First-principles data

Formula  Symmetry  Functional  Result
rutile GeO₂  -  DFT (r2SCAN)  unit cell volume 56.08 Å³; number of atoms in the cell 6
Mn₂InAl  P4/mmm  DFT-PBEsol  unit-cell volume (4 atoms) 57.49 Å³; volume per atom 14.37 Å³